compound, space group, case, theory, remark, specific surface energy [J m-2]
PtIr₂, #164, "(0001) face, 20.0-Å-thick slab", HISS, doubtful: it includes the strain energy of another functional's geometry, 3.29
PdSiB₂O₆, #122, (110) face, r²SCAN+rVV10, -, 0.81
Ta₂Tl₄S₁₁, #2, "(110) face, TlS₃-terminated, with Tl beneath", r²SCAN+rVV10, -, 0.20
AgAlSiTe4, I-4, (211) surface, r²SCAN, -, 0.44